Simulation summary

We ran MACE-MPA-0 (machine-learned potential) on a Pt substitutional on Pd (Pt_{Pd}) (site 2 of 3) in Pd₃Au₂Cu₃ (Pmmm, No. 47) (1 of 12 replaced) and found that its energy of substitution is 0.1 eV.